DFT results

Calculations on SnHf2S2Se4 in P3m1, No. 156 with DFT (LDA) yield a theoretical band gap of 0.25 eV.
Calculations on Ba4FeRe2O12 in C2/m with r²SCAN+U yield a largest spin moment within a sphere of 3.50 μB.
Calculations on the In_Ga-Si_Ga associate in β-Ga2O3 with hybrid DFT (HSE06) yield a binding energy (positive if they attract) (Fermi level at the host's own trapped hole's level) of 0.08 eV, a binding energy (positive if they attract) (Fermi level at mid-gap) of 0.08 eV, a binding energy (positive if they attract) (Fermi level at the conduction band's bottom) of 0.08 eV and a binding energy (positive if they attract) (between neutral defects) of 0.08 eV.
Calculations on free holes in Ge2Sb2S5 in P-3m1, No. 164 with r²SCAN+SOC (remark: The undoped crystal's own electrons and holes change the coefficient by 10 μV/K or more up to 10²⁰ per cm³ at 300 K, up to 10²⁰ at 600 K and up to 10²¹ at 900 K, and the second set's often at heavier doping and lower temperature too. Those values, of which some even have their sign reversed, hang on the overlap, and on giving electrons and holes the same relaxation time. r2SCAN can close a real gap. HSE06 gives these bands a gap of 0.07 eV) yield a Seebeck coefficient at 300 K (doping 1e+18 per cm³) of -18 μV/K, a Seebeck coefficient at 300 K (doping 1e+19 per cm³) of -15 μV/K, a Seebeck coefficient at 300 K (doping 1e+20 per cm³) of 12 μV/K and a Seebeck coefficient at 300 K (doping 1e+21 per cm³) of 24 μV/K.
Calculations on AgAu6Ga in P4/mmm, No. 123 with DFT (r2SCAN) yield an energy of formation of -0.04 eV per atom.
Calculations on FeCo14Ge in P4/mmm, No. 123 with DFT (LDA) yield a density of states within about 0.4 eV of the Fermi level of 1.423 states/eV per atom, a spin polarisation near the Fermi level of -31.10 % and a largest spin moment on one atom of 2.363 μB.
Calculations on the Ni_Mg defect in Mg2CdS3 in Fdd2, No. 43 (Wyckoff 8a (0, 0, 0), at the chemical potential limit that most favors the defect) with r²SCAN with HSE06 band edges (remark: further charges may be stable) yield a formation energy with Fermi level at valence band top (charge +3) of 0.53 eV, a formation energy with Fermi level at valence band top (charge +2) of 0.25 eV, a formation energy with Fermi level at valence band top (charge +1) of -0.31 eV, a formation energy with Fermi level at valence band top (charge 0) of 0.56 eV, a formation energy with Fermi level at valence band top (charge -1) of 3.56 eV and a formation energy with Fermi level at valence band top (charge -2) of 8.03 eV.
With r²SCAN+rVV10+SOC, we obtain for Rb2NaInBr4 in P2/m, No. 10 (remark: doubtful) a hole mass (harmonic mean over directions) of 1.309 m_e.
With r²SCAN+rVV10, we obtain for α-W(110) grown on rhombohedral SrCN2(01-12) (remark: this method failed a lab check: work of separation) a work of separation of 1.00 J/m².
With DFT (PBEsol), we obtain for HfTiAu2 in P4mm, No. 99 (P = 5 GPa) a theoretical band gap of 0.00 eV.
With r²SCAN+rVV10, we obtain for CsZnBr3 in C2/m, No. 12 a field gradient Vzz (Cs) of 3.82 ×10²¹ V/m², a field gradient's asymmetry (Cs) of 0.59, a quadrupole coupling size (Cs) of 0.316 MHz, a highest NQR line (Cs) of 0.065 MHz, a field gradient Vzz (Zn) of 3.51 ×10²¹ V/m² and a field gradient's asymmetry (Zn) of 0.83.
Calculations on Ba3S2Se in P-3m1 with DFT (PBEsol) yield an energy of formation of -2.13 eV per atom.
With r²SCAN+rVV10, we obtain for orthorhombic PtGe(001) grown on hexagonal Mg(10-11), lattice match 3 a work of separation of 2.36 J/m², a shortest distance across of 2.55 Å and a contact potential of 0.944 eV.
With r²SCAN+rVV10, we obtain for MgBrCl in C2/m, No. 12 an energy above hull of 4 meV/atom, a cohesive energy of 3.50 eV/atom and a density of 3.17 g/cm³.
With DFT (r2SCAN), we obtain for the 57Fe Mössbauer spectrum of Cs2MgFe(CN)6 in Fm-3m, No. 225 an isomer shift against α-iron (Fe) of -0.19 mm/s and a quadrupole splitting (Fe) of 0.00 mm/s.
Calculations on Li4HP5O15 in P-1, No. 2 with DFT (r2SCAN) yield a bulk over shear modulus of 1.53, a longitudinal sound speed of 6.04 km/s, a transverse sound speed of 3.57 km/s, a mean sound speed of 3.95 km/s, a Debye temperature of 539 K and a minimum lattice thermal conductivity of 1.5 W/(m K).